double perovskite Sr2LuRuO6
functional: DFT (r2SCAN)
mean spins with what they induce (Ru): 2.91 μB

TbRh3C (Pm-3m)
functional: DFT (r2SCAN)
states at the Fermi level per eV per atom of its element (Tb 5d): 0.015
states at the Fermi level per eV per atom of its element (Rh 4d): 0.13
states at the Fermi level per eV per atom of its element (C 2p): 0.059

ZnBeS2 (R3m)
functional: HSE06+D3
volume: 16.5 Å³/atom

KSrFeBr5 (C2/c)
functional: r2SCAN+U+rVV10
formation energy: -1.66 eV/atom